Computed values

formula	symmetry	case	functional	result
potassium tribromide	Pnnm	-	DD-r²SCANH with spin-orbit coupling	bandgap difference (lowest direct − fundamental, DD-r2SCANH) 0.10 eV
InScN2	P-4m2	at the lattice parameters of InGaN2	DFT-LDA	lowest ω_opt(Γ) (< 0 if imaginary) 129.2 cm^-1; direction-averaged optical dielectric constant 6.595; polarization-averaged long-wavelength refractive index 2.568